Computed values

1. cuprite dicopper oxide, Zn–Mg defect pair (Zn_Cu–Mg_Cu): hybrid DFT (HSE06) (remark: the host may rearrange around Mg_Cu–Zn_Cu(0); shallow levels aren't counted) lowest stable charge 0 e
2. ZnTe (zinc telluride), P–Cl defect pair (P_Te–Cl_Te): hybrid DFT (HSE06) (remark: the host may rearrange around Cl_Te–P_Te(-2); shallow levels aren't counted) lowest stable charge -2 e